Simulation summary

According to PET-MAD-S 1.6 (machine-learned potential), Na₃LiCu₂As₂ (#6) has a conventional cell volume of 156.5 Å³ and a number of atoms in the cell of 8.

According to BEEF-vdW, YCuSnS₃ (#40) has a conventional cell volume of 541.1 Å³, a number of formula units Z of 4 and a volume per atom of 22.54 Å³.

According to DFT (PBE), Ca₂C₆Te (#164) has a conventional cell volume (Z = 1) of 133.9 Å³ and a volume per atom of 14.88 Å³.

According to DFT (PBEsol), Nb₃CrC₂N₂ (#8) has a conventional cell volume of 164.5 Å³, a number of formula units Z of 2 and a volume per atom of 10.28 Å³.

At the DFT (PBEsol) level, Mn₂CoZn (#99) (remark: doubtful) shows a conventional cell volume of 45.50 Å³, a number of formula units Z of 1 and a volume per atom of 11.37 Å³.

At the DFT (PBE) level, ZrTiSnSiO₈ (#119) shows a conventional cell volume of 284.3 Å³, a number of atoms in the cell of 24 and a volume per atom of 11.85 Å³.

At the r2SCAN meta-GGA level, BaYF₅ (#11) shows a conventional cell volume of 455.3 Å³ and a number of formula units Z of 4.

At the DFT (PBEsol) level, PdAl₂F₅ (#123) shows a conventional cell volume of 135.0 Å³, a number of formula units Z of 1 and a volume per atom of 16.87 Å³.